Simulation summary

r2SCAN predicts that orthorhombic Ir3B2 (Fdd2) has a unit cell volume (40 atoms) of 475.1 Å³ and a volume per atom of 11.88 Å³.
r²SCAN+rVV10 gives trigonal GaPt2Se5F (P-3m1) a unit cell volume of 389.9 Å³ and a number of atoms in the cell of 18.
PET-OMat-S+D3(BJ) (machine-learned potential) predicts that C10H6O2 (P-1) has a conventional cell volume (36 atoms) of 367.1 Å³ and a volume per atom of 10.20 Å³.
r2SCAN predicts that monoclinic SnAs2O7 (P21) has a conventional cell volume (Z = 2) of 296.8 Å³.
r2SCAN predicts that orthorhombic Au3Pd4V (Fmmm) has a unit cell volume (32 atoms) of 505.4 Å³ and a volume per atom of 15.80 Å³.
MACE-MPA-0 (machine-learned potential) gives orthorhombic Sn2PbSrO6 (Pmm2) a unit cell volume (10 atoms) of 141.1 Å³.
PET-OMat-S (machine-learned potential) gives Ta2W2MoN5 (P3m1) a unit cell volume of 105.9 Å³, a number of formula units Z of 1 and a volume per atom of 10.59 Å³.
PBEsol gives MoPtO4 (I41md) a unit cell volume (Z = 4) of 266.9 Å³.
LDA predicts that tetragonal MgRbAs (P4/nmm) has a unit cell volume (Z = 2) of 160.6 Å³.
rev-vdW-DF2 gives orthorhombic selenious anhydride (SeO2) (Pmc21) (remark: doubtful: it relaxed to a cell whose proportions differ from the given one's by over 8%) a volume of the conventional unit cell of 170.8 Å³ and a number of formula units Z of 4.
CHGNet 0.3.0 (machine-learned potential) predicts that hcp Pt (P63/mmc) has a cell volume V (2 atoms) of 31.44 Å³.
HSE06 predicts that orthorhombic Ag2SiSTe2 (Cmc21) has a unit cell volume (24 atoms) of 650.5 Å³.
SevenNet-l3i5 (machine-learned potential) gives tetragonal TlAuSc2 (P4/mmm) a unit cell volume of 87.98 Å³, a number of formula units Z of 1 and a volume per atom of 22.00 Å³.
LDA gives tetragonal K2O8IBr (I-4m2) a unit cell volume (24 atoms) of 385.4 Å³.
PBEsol predicts that orthorhombic SnMgO2 (Pmc21) has a unit cell volume of 135.1 Å³ and a number of atoms in the cell of 8.
rVV10 predicts that monoclinic GaIn3Te2Se2 (Pm) has a conventional cell volume (8 atoms) of 261.3 Å³ and a volume per atom of 32.66 Å³.
BEEF-vdW predicts that Co2Mo2Si3Ge (P4mm) has a cell volume of 102.8 Å³, a number of formula units Z of 1 and a volume per atom of 12.85 Å³.
PBEsol gives cubic AlNiCuTi (F-43m) a volume of the conventional unit cell of 204.3 Å³ and a number of atoms in the cell of 16.
r2SCAN gives Nb5B8S2 (P-3m1) a cell volume (15 atoms) of 169.7 Å³ and a volume per atom of 11.31 Å³.
r2SCAN predicts that tetragonal Rh2LiSi2 (P4/mbm) has a cell volume of 133.7 Å³ and a number of atoms in the cell of 10.
r2SCAN predicts that orthorhombic Cu2Pd3Cr (Cmmm) has a conventional cell volume (Z = 4) of 328.6 Å³ and a volume per atom of 13.69 Å³.
r2SCAN predicts that HfMo3O6 (C2) has a unit cell volume (Z = 16) of 1918 Å³.
r²SCAN+rVV10 gives trigonal PaCdKCl6 (P-31c) a cell volume V (18 atoms) of 555.1 Å³.
optB86b-vdW predicts that rhombohedral GaScMgO4 (R3m) has a cell volume V (hexagonal axes, Z = 3) of 239.0 Å³.